{"compound": "Zr6VSb2", "space_group": "P-62m", "method": "MACE-MPA-0 (machine-learned potential)", "unit cell volume [Å³]": 195.8, "number of formula units Z": 1, "volume per atom [Å³]": 21.76}
{"compound": "Mg4Co3PtSb4", "space_group": "P-43m", "method": "hybrid DFT (HSE06)", "unit cell volume [Å³]": 222.0, "number of atoms in the cell": 12}
{"compound": "Ag2CdBr4", "space_group": "Fmm2", "method": "DFT-PBEsol", "unit cell volume (28 atoms) [Å³]": 856.0}
{"compound": "NaICl", "space_group": "P1", "method": "hybrid DFT (HSE06)", "unit cell volume (6 atoms) [Å³]": 204.5, "volume per atom [Å³]": 34.09}
{"compound": "EuOs2As2", "space_group": "I4/mmm", "method": "DFT (r2SCAN)", "unit cell volume (Z = 2) [Å³]": 191.6}
{"compound": "ordered GaP0.5As0.5", "space_group": "P3m1", "method": "GFN1-xTB (tight binding)", "unit cell volume (12 atoms) [Å³]": 278.7, "volume per atom [Å³]": 23.23}
{"compound": "NbSSe", "space_group": "P3m1", "method": "PBE+D3(BJ)", "unit cell volume [Å³]": 239.8, "number of formula units Z": 4, "volume per atom [Å³]": 19.98}
{"compound": "Y3Si", "space_group": "Pm-3m", "method": "AM05", "unit cell volume (Z = 1) [Å³]": 97.03}
{"compound": "CuV3(PO4)4", "space_group": "Pm", "method": "r2SCAN+U", "unit cell volume [Å³]": 275.0, "number of atoms in the cell": 24}
{"compound": "Al4BiSb3", "space_group": "Pmn2_1", "method": "r2SCAN+rVV10", "unit cell volume [Å³]": 476.6, "number of formula units Z": 2}
{"compound": "MoW3S7Se", "space_group": "P3m1", "method": "r2SCAN+D3(BJ)", "unit cell volume [Å³]": 218.9, "number of atoms in the cell": 12, "volume per atom [Å³]": 18.24}
{"compound": "calcium monocarbide", "space_group": "C2/m", "method": "rev-vdW-DF2", "unit cell volume [Å³]": 174.4, "number of formula units Z": 4}
{"compound": "SnTeI6", "space_group": "C2/m", "method": "r2SCAN+rVV10", "unit cell volume (Z = 2) [Å³]": 642.4}
{"compound": "vanadium pentoxide", "space_group": "Fdd2", "method": "DFT (r2SCAN)", "unit cell volume [Å³]": 1073, "number of formula units Z": 8}
{"compound": "La2TiVO6", "space_group": "C2/m", "method": "hybrid DFT (HSE06)", "unit cell volume [Å³]": 245.0, "number of atoms in the cell": 20}
{"compound": "BaCaSe2", "space_group": "P6_3/mmc", "method": "SG4", "unit cell volume [Å³]": 237.1, "number of formula units Z": 2}
{"compound": "CdIrF6", "space_group": "R-3", "method": "DFT (r2SCAN)", "unit cell volume (hexagonal axes, Z = 3) [Å³]": 335.1}
{"compound": "Ge4S5O3", "space_group": "P1", "method": "hybrid DFT (HSE06)", "unit cell volume (Z = 1) [Å³]": 257.2}
{"compound": "La2Rh3Ge", "space_group": "R-3m", "method": "DFT-PBEsol", "unit cell volume (hexagonal axes, Z = 3) [Å³]": 330.8}
{"compound": "TaCoNi2", "space_group": "Pmmn", "method": "DFT (r2SCAN)", "unit cell volume (8 atoms) [Å³]": 95.18}
{"compound": "TaPt3", "space_group": "Fmmm", "method": "DFT (LDA)", "unit cell volume (16 atoms) [Å³]": 243.0}
{"compound": "Zr2RuIr3Si4", "space_group": "P-4m2", "method": "DFT (r2SCAN)", "unit cell volume (10 atoms) [Å³]": 157.2}
{"compound": "MnFe2Pt9", "space_group": "P4/mmm", "method": "DFT-PBE", "unit cell volume (12 atoms) [Å³]": 180.0}
{"compound": "NiTa2O6", "space_group": "P42/mnm", "method": "hybrid DFT (HSE06)", "unit cell volume [Å³]": 203.6, "number of atoms in the cell": 18}
{"compound": "InAlSb2", "space_group": "Cm", "method": "PET-OMat-S (machine-learned potential)", "unit cell volume [Å³]": 209.0, "number of atoms in the cell": 8}
{"compound": "VMoPt14", "space_group": "Imm2", "method": "DFT-PBEsol", "unit cell volume [Å³]": 477.5, "number of formula units Z": 2}
{"compound": "ordered InAs0.2Sb0.8", "space_group": "I-4m2", "method": "PET-MAD-S 1.6 (machine-learned potential)", "unit cell volume (20 atoms) [Å³]": 671.2}
{"compound": "RbCa2TaO5", "space_group": "Immm", "method": "CAM-B3LYP", "unit cell volume [Å³]": 264.3, "number of atoms in the cell": 18}
{"compound": "iron(III) bromide", "space_group": "R-3", "method": "r2SCAN+U+rVV10", "unit cell volume (hexagonal axes, 24 atoms) [Å³]": 659.3}
{"compound": "LiNi2P2", "space_group": "I4/mmm", "method": "PET-OMat-S (machine-learned potential)", "unit cell volume [Å³]": 130.4, "number of formula units Z": 2, "volume per atom [Å³]": 13.04}
{"compound": "Sr2Ga3", "space_group": "Cmcm", "method": "DFT (r2SCAN)", "unit cell volume [Å³]": 557.6, "number of atoms in the cell": 20}
{"compound": "CsRb3Br4F4", "space_group": "Amm2", "method": "SevenNet-l3i5 (machine-learned potential)", "unit cell volume [Å³]": 713.1, "number of formula units Z": 2}